Computed values

According to DFT-LDA, P4Se3 (space group Pnma, #62) (in the As4Se3 lattice) has a computed smallest direct gap of 1.750 eV.
According to HSE06 hybrid DFT, Sc2Sr3O6 (space group I4/mmm, #139) ([100]–[001] shear strain: +4.5%) has a computed smallest direct gap of 4.048 eV.
According to HSE06 hybrid DFT, TiLa2N2Te2 (space group I4/mmm, #139) has a computed smallest direct gap of 0.472 eV.
At the OFR2 level, wurtzite CdS (space group P63mc, #186) (uniaxial [1-100] strain of -2.25%) shows a computed smallest direct gap of 1.203 eV. Experiment gives unstrained CdS (P63mc) a band gap of 2.42 eV (bulk).
According to DD-r²SCANH, YHOSe (space group P21/m, #11) (ε_biax = -4.5% in the (001) plane, all other strains zero) has a computed smallest direct gap of 4.180 eV.
According to rVV10, Bi2ScSbTe6 (space group Pm, #6) has a computed smallest direct gap of 0.663 eV.
At the PBE0 level, Ge4H8N2S2 (space group C2/c, #15) shows a computed smallest direct gap of 4.647 eV.
According to PBE0, Al2PSb (space group Pmc21, #26) (ε_biax = +1% in the (001) plane, all other strains zero) has a computed smallest direct gap of 2.094 eV.